Computed values

| Formula | Space group | Functional | Result |
|---|---|---|---|
| Pd5AlI2 | I4/mmm, No. 139 | r2SCAN+rVV10 | partial DOS of Pd 4d states at EF per eV and Pd atom 0.34; partial DOS of Al 3p states at EF per eV and Al atom 0.084; partial DOS of I 5p states at EF per eV and I atom 0.38 |
| La3GaP | C2/m, No. 12 | r2SCAN+rVV10 | partial DOS of La 5d states at EF per eV and La atom 0.79; partial DOS of La 4f states at EF per eV and La atom 0.071; partial DOS of Ga 4s states at EF per eV and Ga atom 0.015; partial DOS of Ga 4p states at EF per eV and Ga atom 0.54; partial DOS of P 3p states at EF per eV and P atom 0.11 |
| V3FeN | Cmcm, No. 63 | r2SCAN | partial DOS of V 3d states at EF per eV and V atom 0.91; partial DOS of Fe 3d states at EF per eV and Fe atom 0.80; partial DOS of N 2p states at EF per eV and N atom 0.043 |
| Hf2TiPdN | P4/mmm, No. 123 | r2SCAN | partial DOS of Hf 5d states at EF per eV and Hf atom 0.39; partial DOS of Ti 3d states at EF per eV and Ti atom 0.80; partial DOS of Pd 4d states at EF per eV and Pd atom 0.21; partial DOS of N 2p states at EF per eV and N atom 0.030 |